Computed values

According to r2SCAN, monoclinic AuPdRbCl4 [C2/c] has a magnetic moment of 0.00 μB per formula unit.